DFT results

CuBiSeTe, neutral Se-on-Te antisite in a sheet, 32-atom cell
functional: PBEsol+D3
calculated E_LUMO − E_HOMO: 0.082 eV

As5GaIn7Sb3 (space group Pm), Ge substituting for As (site 4 of 5), substitution level 1/10
functional: r2SCAN meta-GGA
calculated E_LUMO − E_HOMO: 0.000 eV